GaAlN2 in P3m1, No. 156 by r2SCAN meta-GGA => E_form -1.1 eV/atom
Bi2VO5 in Cmc2_1, No. 36 by PET-OMat-S (machine-learned potential) => bulk modulus B0 46 GPa
monoclinic Ga2O3(100) with a BaB2O4(11-20) overlayer by r2SCAN+rVV10 => work of separation W_sep 0.71 J m-2, minimum distance across the interface d_min 1.90 Å, interface dipole potential -1.31 eV
HfZr2TiO8 in C222, No. 21, biaxial ε∥ = +3%, (010) plane by DFT-LDA => strain-induced change in total energy 20.75 meV/atom, avg. in-plane stress (+ = tension) 8.411 GPa
ZrNI/ZrSe2 bilayer by r2SCAN+rVV10 with HSE06 band edges => conduction band offset (ZrNI relative to ZrSe2) 0.678 eV
Ca2Ni3B6 in Cmmm, No. 65 by r2SCAN meta-GGA => width of the photon-energy range with hyperbolic dispersion 0.00 eV, average interband dielectric loss factor ε″ over the 800–2500 nm band 39
Mg2PdSn2 in I41/amd by r2SCAN meta-GGA => lightness in the CIE L*a*b* color space 81, CIE a* 1, CIE b* 1, CIELAB chroma 1
Cs2PoI6 in I4/m by HSE06 hybrid DFT => computed band gap Eg 2.1 eV
Na2MnCrF7 in P3_121, No. 152 by r2SCAN+U => effective density of states in the valence band at 300 K 1.5e+21 cm^-3, energy offset ΔE to the next same-spin valence band 0.00 eV, energy separation between the spin-up and spin-down valence-band maxima 0.00 eV
UCuPO in P4/nmm by mBEEF => total magnetic moment per atom 0.5 μ_B/atom
AmAtF in P4/nmm, No. 129 by r2SCAN+rVV10 => size of the spin moment per americium atom with spin-orbit interaction included 6.13 μB
LiMgHgF6 in C2/c, No. 15 by r2SCAN meta-GGA => E_above_hull 49 meV/atom, cohesive energy (E_coh) 3.51 eV/atom, D_calc 5.38 g/cm3, spin-orbit-corrected formation energy per atom -2.510 eV/atom
SrPd3Au2 in P6/mmm by r2SCAN+SOC => average DOS within approximately ±0.4 eV of the Fermi level 0.544 states/eV per atom
BaPd2PtAs2 in I4/mmm, No. 139 by r2SCAN meta-GGA => shortest Pt–As bond length 2.35 Å, shortest Pd–As bond length 2.49 Å, shortest Ba–Pt bond length 3.27 Å
yttrium niobate in P2/c, No. 13 by DFT (PBEsol) => reciprocal of the direction-averaged inverse hole effective mass 1.721 m₀, Voigt–Reuss–Hill shear modulus 69.51 GPa, Hill Young's modulus EH 182.3 GPa, polycrystalline Poisson's ratio ν (Hill average) 0.311, isotropic aggregate VP 6.694 km s⁻¹
Ag24TeS7F8 in R3, No. 146 by HSE06 hybrid DFT => computed min. direct gap 0.87 eV